## hexagonal Hf3Zr2Ga3 (No. 193)
r2SCAN results
bare plasma frequency ω_pl: 2.30 eV
RMS Fermi velocity: 2.60 ×10⁵ m/s
product of resistivity and mean free path: 26.3 ×10⁻¹⁶ Ω m²
minimum unscreened plasma frequency: 1.98 eV
largest intraband plasma frequency: 2.83 eV
product of resistivity and electron mean free path along the most favourable axis: 18.0 ×10⁻¹⁶ Ω m²

## Ca2SnSiTe6 (Pbam)
r2SCAN results
magnetic moment per atom: 0.00 μB per atom